Computed values

tetragonal K2NiO2 (No. 139) was studied in MACE-MPA-0 (machine-learned potential), where its conventional cell volume equals 213.3 Å³, its number of formula units Z equals 2 and its volume per atom equals 21.33 Å³.

Within mBEEF, tetragonal CaTiO3 perovskite is found to have a conventional cell volume (Z = 4) of 226.4 Å³.

Within DFT-PBEsol, monoclinic Fe5Co2Ni3 (No. 10) is found to have a conventional cell volume of 107.7 Å³ and a number of atoms in the cell of 10.

Within DFT-PBEsol, orthorhombic ordered Mg3Si1.5Ge0.5 (No. 38) is found to have a conventional cell volume (20 atoms) of 382.3 Å³.